Computed values

RbAgF4 (I4/mcm, tetragonal); DFT (r2SCAN); conventional cell volume: 438.2 Å³; number of atoms in the cell: 24
Bi2CuRuO6 (P21/c, monoclinic); DFT (r2SCAN); conventional cell volume: 248.6 Å³; number of atoms in the cell: 20
LuGaSe2 (R-3m, rhombohedral); r2SCAN+rVV10; conventional cell volume (hexagonal axes, Z = 3): 299.8 Å³
Cu3Al (P4/mmm); DFT-PBEsol; conventional cell volume: 47.93 Å³; number of formula units Z: 1